Calculated properties

GLLB-SC run on BaNi4O8 [R-3m, No. 166] finished: calculated E_g (GLLB-SC) = 0.63 eV